Task: estimate the r2SCAN+rVV10 result for Br2 I1 In1 (space group C2/m).
Answer: energy above the hull (EAH) 1 meV/atom, cohesive energy (E_coh) 2.64 eV per atom, crystal density 4.92 g/cm3 and spin-orbit-corrected formation energy per atom -0.870 eV per atom

Task: estimate the r²SCAN result for N4 Pr2 Pu1 (space group Pbam) (remark: 4f levels left out).
Answer: energy above the hull (EAH) 0.0 meV/atom, crystal density 8.85 g/cm3 and non-4f contribution to the total magnetic moment 0.00 μB per formula unit

Task: estimate the r2SCAN+U result for Ca1 Cu3 Ga2 O12 Ru2 (space group C2/m).
Answer: energy above the hull (EAH) 11 meV/atom and crystal density 6.31 g/cm3

Task: estimate the r²SCAN result for Cd1 Cs1 F6 Tl1 (space group Imma).
Answer: energy above the hull (EAH) 44 meV/atom, cohesive energy (E_coh) 3.41 eV per atom, crystal density 5.09 g/cm3 and spin-orbit-corrected formation energy per atom -2.378 eV per atom

Task: estimate the r²SCAN result for H3 Mn1 Rb1 (space group P6_3/mmc).
Answer: energy above the hull (EAH) 21 meV/atom, cohesive energy (E_coh) 2.37 eV per atom and crystal density 2.91 g/cm3

Task: estimate the r²SCAN result for Ca4Al6PoO12 (space group I-43m).
Answer: energy above the hull (EAH) 0.0 meV/atom, cohesive energy (E_coh) 6.06 eV per atom, crystal density 3.10 g/cm3 and spin-orbit-corrected formation energy per atom -3.178 eV per atom

Task: estimate the r²SCAN result for Al2 Ba3 O8 Th1 (space group P-3m1).
Answer: energy above the hull (EAH) 66 meV/atom, cohesive energy (E_coh) 6.31 eV per atom, crystal density 5.88 g/cm3 and spin-orbit-corrected formation energy per atom -3.312 eV per atom

Task: estimate the r²SCAN result for F6 In1 Li2 Tl1 (space group R-3).
Answer: energy above the hull (EAH) 60 meV/atom, cohesive energy (E_coh) 4.03 eV per atom, crystal density 4.96 g/cm3 and spin-orbit-corrected formation energy per atom -2.720 eV per atom

Task: estimate the r²SCAN result for Ca1 F6 Ga1 In1 (space group P312).
Answer: energy above the hull (EAH) 69 meV/atom, cohesive energy (E_coh) 4.45 eV per atom and crystal density 3.59 g/cm3

Q: What does r²SCAN give for CuSiO3·H2O (space group R-3)?
A: The energy above the hull (EAH) is 22 meV/atom, the cohesive energy (E_coh) is 4.77 eV per atom and the crystal density is 3.30 g/cm3.
In the lab, it shows a density of 3.3 g/cm³ (dioptase, specific gravity).

Task: estimate the r2SCAN+rVV10 result for Cs2 Se3 Sn1 (space group C2/m).
Answer: energy above the hull (EAH) 0.0 meV/atom, cohesive energy (E_coh) 3.30 eV per atom, crystal density 4.38 g/cm3 and spin-orbit-corrected formation energy per atom -1.110 eV per atom

Q: What does r2SCAN+U give for CaMnO2 (space group Fd-3m)?
A: The energy above the hull (EAH) is 24 meV/atom and the crystal density is 4.28 g/cm3.

Task: estimate the r2SCAN+U+rVV10 result for Au1 Cu2 F8 (space group P-1).
Answer: energy above the hull (EAH) 55 meV/atom, crystal density 5.64 g/cm3 and spin-orbit-corrected formation energy per atom -1.474 eV per atom

Task: estimate the r2SCAN+rVV10 result for Bi1 Cl7 Sn2 (space group C2/c).
Answer: energy above the hull (EAH) 56 meV/atom, cohesive energy (E_coh) 3.03 eV per atom, crystal density 4.13 g/cm3 and spin-orbit-corrected formation energy per atom -1.121 eV per atom